DFT results

compound, space group, functional, vibrational entropy (50 K) [J/(mol K)], vibrational entropy (100 K) [J/(mol K)], vibrational entropy (200 K) [J/(mol K)], vibrational entropy (298 K) [J/(mol K)], vibrational entropy (600 K) [J/(mol K)], vibrational entropy (1000 K) [J/(mol K)]
W₃MoSe₄S₄, "P6̄m2, No. 187", r2SCAN+rVV10, 23, 84, 211, 311, 506, 656
Li₃Ca₂USe₆, "C2/m, No. 12", r2SCAN, 49, 154, 320, 432, 635, 787
Ba₂In₂O₅, "C2/m, No. 12", r2SCAN, 27.9, 82.8, 179.1, 251.1, 395.1, 506.7
AlPS₄, "P4̄2c, No. 112", r2SCAN+rVV10, 20.4, 53.4, 110.4, 155.4, 249.0, 322.8
FeGa, "R3̄m, No. 166", r2SCAN, 5.2, 19.6, 45.8, 63.8, 97.4, 122.6
NaNb₃O₈, "Pmmn, No. 59", r2SCAN, 16, 61, 161, 244, 421, 566
Ni19Ge12, C2, r2SCAN, 87, 310, 707, 986, 1507, 1897
C4H2O3, P212121, r2SCAN+rVV10, 21.6, 50.4, 93.6, 128.7, 218.7, 306.0
Nd₃AgSiSe₇, "P6₃, No. 173", r2SCAN+rVV10, 60, 174, 342, 452, 655, 806
Pd₃In₇, "Im3̄m, No. 229", r2SCAN, 73, 189, 342, 438, 610, 737
Y₂FeRuO₇, "Imma, No. 74", r2SCAN+U, 12, 50, 138, 214, 381, 515
K₂MgV₂O₇, "P4₂/mnm, No. 136", r2SCAN, 32, 92, 199, 282, 458, 601
LaNb(PO₄)₂(SO₄), "Cc, No. 9", r2SCAN, 34, 99, 218, 316, 544, 740
Cu₂BeSnSe₄, "I4̄, No. 82", r2SCAN, 36.8, 102.4, 205.6, 276.8, 409.6, 510.4
Cs₂MoSe₄, "Pnma, No. 62", r2SCAN+rVV10, 81.2, 163.1, 265.3, 330.4, 448.7, 537.6
Mg₂MnSe₃, "Imm2, No. 44", r2SCAN+rVV10, 28.8, 75.0, 151.2, 204.6, 305.4, 380.4
TaCo₃, "R3̄m, No. 166", r2SCAN, 8.4, 33.6, 83.2, 118.8, 185.6, 236.0
AuGaO₂, "P6₃/mmc, No. 194", r2SCAN, 9.2, 27.6, 62.4, 91.2, 152.4, 201.2
Sr₄PBr₅, "C2/m, No. 12", r2SCAN+rVV10, 80, 193, 344, 440, 611, 738
BaTb₂NiO₅, "Immm, No. 71", r2SCAN+U, 19.8, 66.6, 156.6, 226.8, 369.0, 479.7
Zr₅Ge₄, "P4₁2₁2, No. 92", r2SCAN, 19.8, 85.5, 204.3, 285.3, 437.4, 550.8
BaBi2Al4O12, I4/m, r2SCAN, 23, 72, 196, 314, 589, 817
SrCuSbOSe₂, "P2₁/m, No. 11", r2SCAN, 33.0, 90.0, 171.6, 225.6, 325.8, 401.4
RbNaPb₂As₂, "P3m1, No. 156", r2SCAN+rVV10, 64.2, 133.8, 226.2, 283.2, 386.4, 462.6